First-principles data

r2SCAN+rVV10 run on CsPdPaSe3 (space group #11) finished: degree of transport spin polarisation = -7 %
HSE06 run on ZnCN2 (space group I-42d), N vacancy finished: (1+/0) donor level above the valence band = 3.31 eV, (1+/0) donor level below the conduction band = 1.61 eV, (0/1-) acceptor level above the valence band = 3.40 eV, (0/1-) acceptor level below the conduction band = 1.52 eV
r2SCAN+U run on KGdCoO3 (space group #63) finished: hole eff. mass (a direction) = 1.3 m_0, effective mass of holes in the c direction = 1.4 m_0
r2SCAN run on LiCu6Al6 (space group #71) finished: bulk resistivity times mean free path along the axis where the product is largest = 14.5 ×10⁻¹⁶ Ω m²
r2SCAN with HSE06 band edges run on Co3InSnS2 (space group #166), missing Sn atom finished: (1+/0) donor level above the valence band = 0.35 eV, (1+/0) donor level below the conduction band = 0.37 eV, (0/1-) acceptor level above the valence band = 0.41 eV, (0/1-) acceptor level below the conduction band = 0.31 eV
r2SCAN+SOC run on BaSrPt2Pb6 (space group Amm2) finished: average volume per atom = 30 Å^3/atom
r2SCAN run on K3Cr11S18 (space group #12) finished: stiffness coefficient c11 = 119 GPa, stiffness coefficient c12 = 39.3 GPa, stiffness coefficient c13 = 36.9 GPa, stiffness coefficient c22 = 149 GPa, stiffness coefficient c23 = 24.9 GPa, stiffness coefficient c33 = 87.8 GPa
r2SCANh run on Li2TeO4 (space group #91) finished: total (electronic + ionic) dielectric constant = 8
DD-r2SCANH run on C2F6S (space group #11), under an applied pressure of 3 GPa finished: calculated Eg^dir = 9.689 eV
PBEsol run on SrCP2 (space group #166) (remark: doubtful) finished: direction-averaged optical dielectric constant = 8.005, static refractive index n(0) averaged over directions = 2.829
r2SCAN+rVV10 run on Y6CoBr10 (space group P-1) finished: electric field gradient (EFG) Vzz at cobalt nuclei = 10.6 ×10²¹ V/m², ηQ(Co) = 0.03, absolute value of the nuclear quadrupole coupling constant of cobalt = 108 MHz, highest-frequency Co NQR line = 23.2 MHz
r2SCAN run on Sc5CoZn4 (space group #123) finished: nearest-neighbour bond length d(Sc–Co) = 2.77 Å, nearest-neighbour bond length d(Sc–Zn) = 2.87 Å